Calculations on interstitial H in GaAlO3 (R32) (in the growth that favours it most) with r2SCAN with HSE06 band edges yield a midgap formation energy of 1.30 eV.

With r2SCAN+rVV10 with HSE06 band edges, we obtain for S_{Sb} in Cd1 Ga1 S1 Sb1 (#160) (in the growth regime where the defect forms most readily) a midgap formation energy of 0.71 eV.

Calculations on Ni vacancy in Nb2NiRuSn2 (I-42d) (in the growth that favours it most) with r2SCAN with HSE06 band edges yield a midgap formation energy of 1.92 eV.

With r2SCAN+rVV10 with HSE06 band edges, we obtain for Cr_{Ca} in Ca1 P2 Sr2 (#72) (in the growth regime where the defect forms most readily) a midgap formation energy of 0.68 eV.